[DFT-r2SCAN] 2H-BaNiO3 [P63/mmc], Cs substituting for Ba, 1 in 6: cell parameter a = 5.716 Å, length of lattice vector c = 4.794 Å, avg. dopant–NN distance (12 neighbors) = 3.017 Å, volumetric strain based on volume per atom = 2.688 %
[DFT-r2SCAN] CsAgF6 [Fm-3m, no. 225]: V/N = 28 Å³ per atom
[DFT-r2SCAN] Hf2V4Cu3C3 [C2/c, no. 15]: Hf 5d electron count per atom (filled states) = 3.0, DOS-weighted average of E − EF over occupied Hf 5d states = -2.96 eV, V 3d electron count per atom (filled states) = 3.9, DOS-weighted average of E − EF over occupied V 3d states = -2.50 eV, Cu 3d electron count per atom (filled states) = 9.6, DOS-weighted average of E − EF over occupied Cu 3d states = -3.18 eV
[r²SCAN+rVV10] Sn4SI6 [C2/m]: electron effective mass = 0.43 m_0
[r²SCAN with HSE06 band edges] interface between TaC and AlN (10-10) (remark: this method failed its lab check): n-type SBH = 2.52 eV, p-type SBH = 3.08 eV
[DFT-r2SCAN] CaAl2S4 [Cccm, no. 66]: Froehlich coupling parameter of the electron polaron = 2.23, electron polaron binding energy = 86 meV, electron polaron mass = 1.4 m_0, average energy of the polar longitudinal-optic modes = 37 meV
[DFT-HSE06] Ba5LaO6 [C2/m, no. 12], neutral missing Ba atom (site 3 of 3), 36-atom cell, from the pure elements (remark: doubtful: it includes the strain energy of another functional's geometry): E_form = 0.6 eV
[r²SCAN+rVV10] AlGaAs2 (100) (P-4m2) [zincblende (110)]/BaMgF4 (010) (Cmc21) interface: work of separation (WoS) = 0.93 J/m², shortest film–substrate distance = 1.89 Å, interface dipole Δ = 1.77 eV
[r²SCAN+rVV10 shifted to the HSE06 gap] C17H16N4O2 [P-1, no. 2]: direct optical absorption onset E_onset at 1 μm⁻¹ = 5.20 eV, computed absorption onset relative to the band gap = 0.32 eV, direct optical absorption onset E_onset at 10 μm⁻¹ = 5.35 eV, absorption coefficient at 589 nm from direct transitions = 0.00 per μm, maximum theoretical PV efficiency for a 0.5-micrometer-thick absorber (direct absorption only) = 0.0 %
[DFT-r2SCAN] LaCuSiN [P4/nmm, no. 129]: electric field gradient Vzz at La = -6.65 ×10²¹ V/m², quadrupole asymmetry parameter for lanthanum = 0.00, magnitude of the La quadrupole coupling constant = 33.1 MHz, highest ν_NQR(La) = 7.09 MHz, electric field gradient Vzz at Cu = -2.50 ×10²¹ V/m², quadrupole asymmetry parameter for copper = 0.00
[rVV10] Au2Tl2I3Br5 [P1], +1.5% biaxial strain in the (001) plane: energy relative to the unstrained structure = 1.118 meV/atom, half-trace of the in-plane stress tensor (compression negative) = 0.325 GPa
[r²SCAN+rVV10] n-decane (C10H22): mean atoms-in-molecules (AIM) charge on C = 0.02 e, mean atoms-in-molecules (AIM) charge on H = -0.01 e
[DFT-r2SCAN] β-K2SO4-type Cs2SeO4 [Pnma]: highest polar LO phonon frequency = 892 cm⁻¹
[DFT-r2SCAN] BaScPt2Zn [I-4m2, no. 119]: unscreened Drude plasma frequency ħω_p = 3.45 eV, lowest of the three principal unscreened plasma energies = 3.26 eV, lowest bulk plasmon energy = 7.85 eV, localised surface plasmon Q factor (−ε1/ε2) for 633 nm light = 0.24, absorptance averaged over the solar spectrum in the opaque limit = 47 %, luminous transmittance of a 10 nm thick film = 41 %
[r²SCAN+rVV10 shifted to the HSE06 gap] Er2GeCl2 [P-3m1, no. 164]: long-wavelength refractive index = 3.42, ion-clamped dielectric constant = 11.7, real refractive index (589 nm) = 2.47, static electronic birefringence = 1.118, birefringence Δn at 589 nm = 0.741, direct optical absorption onset E_onset at 1 μm⁻¹ = 0.94 eV
[DFT-r2SCAN] Nb2O5 [Fdd2, no. 43] (remark: doubtful: it relaxed to a cell whose proportions differ from the given one's by over 8%): heat of formation = -2.6 eV atom⁻¹; vs measured: Nb2O5 (phase not stated): formation enthalpy = -1901 kJ/mol, or -2.815 eV/atom (298 K)
[r²SCAN+SOC] HfZrSeS5 [Pm, no. 6] (remark: The undoped crystal's own electrons and holes change the coefficient by 10 μV/K or more up to 10¹⁸ per cm³ at 900 K, and the second set's often at heavier doping and lower temperature too. Those values hang on the gap, and on giving electrons and holes the same relaxation time. r2SCAN usually makes a gap too narrow. HSE06 gives these bands a gap of 1.76 eV): σ/τ in the direction of maximum conductivity at zero doping and T = 600 K = 0.00011 ×10¹⁸ per Ω m s, σ/τ in the direction of maximum conductivity at zero doping and T = 900 K = 0.011 ×10¹⁸ per Ω m s, second-largest eigenvalue of the σ/τ tensor at zero doping and 600 K = 9.4e-05 ×10¹⁸ per Ω m s, second-largest eigenvalue of the σ/τ tensor at zero doping and 900 K = 0.011 ×10¹⁸ per Ω m s, relaxation-time-normalized conductivity at 600 K (undoped, third-highest principal value) = 7.3e-06 ×10¹⁸ per Ω m s, relaxation-time-normalized conductivity at 900 K (undoped, third-highest principal value) = 0.00057 ×10¹⁸ per Ω m s
[DFT-r2SCAN] Zr4InGeC2 [P-6m2, no. 187]: product of resistivity and electron mean free path along the least favourable axis = 30.7 ×10⁻¹⁶ Ω m²
[DFT-r2SCAN] Y2ScZn3 [P-3m1, no. 164]: magnetic moment = 0.0 μB per atom
[r²SCAN+SOC] CaTiWO6 [P-31c, no. 163], conduction-band electrons (remark: The electrons are so heavy that they may hop rather than move in bands, which the calculation assumes): Seebeck coefficient S at T = 600 K and doping concentration 1e+18 cm⁻³ = -902 μV K⁻¹, Seebeck coefficient S at T = 600 K and doping concentration 1e+19 cm⁻³ = -704 μV K⁻¹, Seebeck coefficient S at T = 600 K and doping concentration 1e+20 cm⁻³ = -506 μV K⁻¹, Seebeck coefficient S at T = 600 K and doping concentration 1e+21 cm⁻³ = -308 μV K⁻¹
[DFT-r2SCAN] Ta2Cr3Si [R-3m]: ε′(633 nm) = 2.9, imaginary part of the relative permittivity at 633 nm = 32
[r²SCAN+rVV10] BaIrSb2 [R-3m, no. 166]: Fermi-level DOS projected onto Ba 5d orbitals (per eV per Ba atom) = 0.31, Fermi-level DOS projected onto Ir 5d orbitals (per eV per Ir atom) = 0.23, Fermi-level DOS projected onto Sb 5s orbitals (per eV per Sb atom) = 0.014, Fermi-level DOS projected onto Sb 5p orbitals (per eV per Sb atom) = 0.32
[DFT-HSE06] K4Cu4SeS3 [Imm2, no. 44] (remark: without LO-TO splitting): highest Γ-point phonon frequency = 301 cm⁻¹
[DFT-PBEsol] Ge3SnO8 [Cmmm]: V/N = 10 Å³ per atom
[r²SCAN+rVV10] Na2SiO3 [Cmc21, no. 36]: heat of formation = -2.6 eV atom⁻¹; vs measured: formation enthalpy = -1554.9 kJ/mol (298 K)
[DFT-PBEsol] Ba4Mg4Cu3Ag [I4mm]: heat of formation = -0.1 eV atom⁻¹
[r²SCAN+rVV10] Bi2TeSe5 [P-3m1, no. 164]: heat of formation = -0.3 eV atom⁻¹
[DFT-r2SCAN] MgW2Rh9 [P4/mmm]: elastic constant C11 = 406 GPa, elastic constant C12 = 182 GPa, elastic constant C13 = 183 GPa, elastic constant C33 = 370 GPa, elastic constant C44 = 165 GPa, elastic constant C66 = 192 GPa
[r²SCAN with the gap of HSE06, with independent particles] Ba3MgTaNbO9 [P3m1]: largest principal refractive index in the long-wavelength limit = 2.07, E0 (Wemple-DiDomenico model) = 9.0 eV
[DFT-r2SCAN] rock-salt CaO [Fm-3m]: Froehlich coupling parameter of the electron polaron = 2.31, electron polaron binding energy = 167 meV, electron polaron mass = 0.94 m_0, dimensionless Fröhlich hole–phonon coupling constant = 3.44, Eb (hole polaron) = 253 meV, polaron effective mass mp* (holes) = 3.2 m_0
[r²SCAN+rVV10] GeO2 (10-10) (P3121)/Nb2O5 (100) (C2/c) interface: work of separation (WoS) = 2.55 J/m², shortest film–substrate distance = 1.75 Å, interface dipole Δ = -1.06 eV
[HSE12s] Y2TeSe [R3m, no. 160], -0.75% uniaxial strain along [11-20]: V/N = 26 Å³ per atom